Calculated properties

Formula & Symmetry & Functional & Calculated smallest vertical QP gap minus fundamental QP gap (G₀W₀ without e–h interaction) [eV] \\
\hline
tetragonal BeHPSr & P4/nmm, tetragonal & G0W0@r2SCAN & 0.00 \\
alpha-O2Te & - & G0W0@r2SCAN & 0.07 \\
LiF & Fm-3m & G0W0@r2SCAN & 0.00 \\